Calculated properties

At the DFT-r2SCAN level, RhPd6Au in P4/mmm shows a field gradient Vzz (Rh) of -1.49 ×10²¹ V/m² and a field gradient's asymmetry (Rh) of 0.00.
At the DFT-r2SCAN level, triclinic Y2Te4SO14 in P-1, No. 2 shows a field gradient Vzz (S) of -1.38 ×10²¹ V/m², a field gradient's asymmetry (S) of 0.54, a quadrupole coupling size (S) of 2.32 MHz and a highest NQR line (S) of 1.21 MHz.
At the DFT-r2SCAN level, orthorhombic hafnium tin carbide (Hf3SnC) in Cmcm, No. 63 shows a field gradient Vzz (Sn) of 15.7 ×10²¹ V/m², a field gradient's asymmetry (Sn) of 0.50, a field gradient Vzz (C) of -0.14 ×10²¹ V/m² and a field gradient's asymmetry (C) of 0.05.
According to DFT-r2SCAN, Y2Ru3IrGe4 in P-4m2 has a field gradient Vzz (Y) of -7.90 ×10²¹ V/m² and a field gradient's asymmetry (Y) of 0.02.
According to DFT-r2SCAN, hexagonal yttrium rhodium arsenide (YRh6As4) in P-6m2, No. 187 has a field gradient Vzz (Y) of -2.65 ×10²¹ V/m² and a field gradient's asymmetry (Y) of 0.00.
According to DFT-r2SCAN, Ni5ZnSe in P4/mmm has a field gradient Vzz (Zn) of -0.99 ×10²¹ V/m², a field gradient's asymmetry (Zn) of 0.00, a quadrupole coupling size (Zn) of 2.92 MHz, a highest NQR line (Zn) of 0.877 MHz, a field gradient Vzz (Se) of 2.90 ×10²¹ V/m² and a field gradient's asymmetry (Se) of 0.00.
According to DFT-r2SCAN, tetragonal intermetallic Sc6RuCu in I4/mmm, No. 139 has a field gradient Vzz (Ru) of -3.51 ×10²¹ V/m², a field gradient's asymmetry (Ru) of 0.00, a quadrupole coupling size (Ru) of 39.1 MHz, a highest NQR line (Ru) of 11.7 MHz, a field gradient Vzz (Cu) of 0.46 ×10²¹ V/m² and a field gradient's asymmetry (Cu) of 0.00.
At the DFT-r2SCAN level, hexagonal ordered Hf0.9375Zr0.0625 in P-6m2, No. 187 shows a field gradient Vzz (Zr) of 4.55 ×10²¹ V/m², a field gradient's asymmetry (Zr) of 0.00, a quadrupole coupling size (Zr) of 19.3 MHz and a highest NQR line (Zr) of 5.80 MHz.
At the r2SCAN+rVV10 level, triclinic C16H18N4O2 in P-1, No. 2 shows a field gradient Vzz (O) of -14.3 ×10²¹ V/m², a field gradient's asymmetry (O) of 0.36, a quadrupole coupling size (O) of 8.87 MHz and a highest NQR line (O) of 2.60 MHz.
According to DFT-r2SCAN, hexagonal yttrium tin phosphide (Y5Sn3P) in P63/mcm, No. 193 has a field gradient Vzz (Sn) of 11.3 ×10²¹ V/m², a field gradient's asymmetry (Sn) of 0.04, a field gradient Vzz (P) of -1.30 ×10²¹ V/m² and a field gradient's asymmetry (P) of 0.00.
According to r2SCAN+rVV10, orthorhombic ZnBrCl in Cmc21, No. 36 has a field gradient Vzz (Zn) of -0.94 ×10²¹ V/m², a field gradient's asymmetry (Zn) of 0.26, a quadrupole coupling size (Zn) of 2.77 MHz, a highest NQR line (Zn) of 0.820 MHz, a field gradient Vzz (Br) of -26.9 ×10²¹ V/m² and a field gradient's asymmetry (Br) of 0.54.
At the r2SCAN+U level, Ba2NiUO6 in Fm-3m shows a field gradient Vzz (Ba) of 0.00 ×10²¹ V/m², a field gradient Vzz (Ni) of 0.00 ×10²¹ V/m², a field gradient Vzz (U) of 0.00 ×10²¹ V/m², a field gradient Vzz (O) of 2.79 ×10²¹ V/m², a field gradient's asymmetry (O) of 0.00 and a quadrupole coupling size (O) of 1.73 MHz.
According to DFT-r2SCAN, Fe4BiSb12 in Im-3 has a field gradient Vzz (Fe) of 5.67 ×10²¹ V/m², a field gradient's asymmetry (Fe) of 0.00, a field gradient Vzz (Bi) of 0.00 ×10²¹ V/m², a field gradient Vzz (Sb) of -20.1 ×10²¹ V/m², a field gradient's asymmetry (Sb) of 0.73 and a quadrupole coupling size (Sb) of 264 MHz.
According to DFT-r2SCAN, tetragonal AgSnSeF in P4/nmm, No. 129 has a field gradient Vzz (Ag) of -1.72 ×10²¹ V/m², a field gradient's asymmetry (Ag) of 0.00, a field gradient Vzz (Sn) of 5.51 ×10²¹ V/m², a field gradient's asymmetry (Sn) of 0.00, a field gradient Vzz (Se) of 8.35 ×10²¹ V/m² and a field gradient's asymmetry (Se) of 0.00.
At the DFT-r2SCAN level, cubic intermetallic Nb6WRh in Pm-3, No. 200 shows a field gradient Vzz (Nb) of 12.3 ×10²¹ V/m², a field gradient's asymmetry (Nb) of 0.21, a quadrupole coupling size (Nb) of 95.0 MHz, a highest NQR line (Nb) of 15.8 MHz, a field gradient Vzz (W) of 0.00 ×10²¹ V/m² and a field gradient Vzz (Rh) of 0.00 ×10²¹ V/m².
At the r2SCAN+rVV10 level, Na3MnNp2Se6 in C2/m shows a field gradient Vzz (Mn) of 0.44 ×10²¹ V/m², a field gradient's asymmetry (Mn) of 0.25, a quadrupole coupling size (Mn) of 3.54 MHz and a highest NQR line (Mn) of 1.05 MHz.
At the DFT-r2SCAN level, hexagonal intermetallic Y2MnCo3 in P63/mmc, No. 194 shows a field gradient Vzz (Y) of 0.19 ×10²¹ V/m², a field gradient's asymmetry (Y) of 0.00, a field gradient Vzz (Mn) of -6.32 ×10²¹ V/m², a field gradient's asymmetry (Mn) of 0.00, a quadrupole coupling size (Mn) of 50.4 MHz and a highest NQR line (Mn) of 15.1 MHz.
According to DFT-r2SCAN, trigonal potassium aluminum chromium oxide (KAlCr2O8) in P-3m1, No. 164 has a field gradient Vzz (K) of -1.82 ×10²¹ V/m², a field gradient's asymmetry (K) of 0.00, a quadrupole coupling size (K) of 2.65 MHz, a highest NQR line (K) of 1.32 MHz, a field gradient Vzz (Al) of -0.128 ×10²¹ V/m² and a field gradient's asymmetry (Al) of 0.00.
According to r2SCAN+U+rVV10, monoclinic cadmium manganese indium bromide (CdMnInBr5) in C2/c, No. 15 has a field gradient Vzz (Cd) of -6.57 ×10²¹ V/m², a field gradient's asymmetry (Cd) of 0.25, a field gradient Vzz (Mn) of -1.68 ×10²¹ V/m², a field gradient's asymmetry (Mn) of 0.52, a quadrupole coupling size (Mn) of 13.4 MHz and a highest NQR line (Mn) of 3.84 MHz.
According to DFT-r2SCAN, trigonal intermetallic La2Pd9Sn4 in P-3m1, No. 164 has a field gradient Vzz (La) of -5.86 ×10²¹ V/m², a field gradient's asymmetry (La) of 0.00, a quadrupole coupling size (La) of 29.2 MHz and a highest NQR line (La) of 6.26 MHz.
According to DFT-r2SCAN, Tl8Bi in I4/mmm has a field gradient Vzz (Bi) of -13.5 ×10²¹ V/m², a field gradient's asymmetry (Bi) of 0.00, a quadrupole coupling size (Bi) of 137 MHz and a highest NQR line (Bi) of 22.9 MHz.
According to DFT-r2SCAN, tetragonal intermetallic SrPd2ZnAl in I-4m2, No. 119 has a field gradient Vzz (Al) of -0.68 ×10²¹ V/m², a field gradient's asymmetry (Al) of 0.00, a quadrupole coupling size (Al) of 2.42 MHz and a highest NQR line (Al) of 0.726 MHz.
According to DFT-r2SCAN, hexagonal intermetallic Zr3Co2RuGa3 in P-62m, No. 189 has a field gradient Vzz (Ga) of 4.95 ×10²¹ V/m², a field gradient's asymmetry (Ga) of 0.35, a quadrupole coupling size (Ga) of 20.5 MHz and a highest NQR line (Ga) of 10.4 MHz.
According to DFT-r2SCAN, rhombohedral sodium barium niobium oxide (NaBa3NbO6) in R-3c, No. 167 has a field gradient Vzz (Na) of -1.68 ×10²¹ V/m², a field gradient's asymmetry (Na) of 0.00, a quadrupole coupling size (Na) of 4.23 MHz, a highest NQR line (Na) of 2.12 MHz, a field gradient Vzz (Ba) of -12.4 ×10²¹ V/m² and a field gradient's asymmetry (Ba) of 0.59.